Simulation summary

r2SCAN run on BaB₁₂H₁₂ (P31c), at T = 600 K finished: ρc_v = 2.51 MJ/(m³ K)
r2SCAN run on Ca(HF₂)₂ (Fddd), at T = 300 K finished: ρc_v = 2.52 MJ/(m³ K)